KNaPtAs2 in P21/c, monoclinic / PET-MAD, harmonic, at constant volume, on a structure that the potential relaxed and DFT didn't / constant-volume heat capacity CV at 298 K (MLIP, harmonic approximation) 119.5 J/(mol K)
KLiWO4 in Cc, monoclinic, element: O / a learned potential, harmonic, on a structure that the potential relaxed and DFT didn't / upper edge divided by lower edge of the lowest-frequency gap in the phonon spectrum computed with a machine-learning force field (1 without a gap) 1.23 / ZPE (MLIP) 66.8 meV/atom / harmonic lattice entropy at 298 K from ML force field phonons 171.5 J/(mol K) / O phonon band center (MLIP) 443 cm⁻¹ / MLIP-predicted per-axis RMS thermal displacement of O atoms at 298 K 0.156 Å
LaYO3 in R3c, rhombohedral / r²SCAN, harmonic / ω_upper/ω_lower of the lowest phonon gap (r2SCAN, 1 if none) 1.05 / zero-point energy (r2SCAN) 52.0 meV/atom / phonon entropy at 298 K calculated with r2SCAN 118.5 J/(mol K)
Zr2WGe2 in P4/mbm, element: Ge / a learned potential, harmonic, at constant volume, on a structure that the potential relaxed and DFT didn't / constant-volume heat capacity CV at 298 K (MLIP, harmonic approximation) 116.0 J/(mol K)